Q: What does N12 give for Na2LaRuO6 (I4/mmm)?
A: The conventional cell volume is 293.0 Å³, the number of atoms in the cell is 20 and the volume per atom is 14.65 Å³.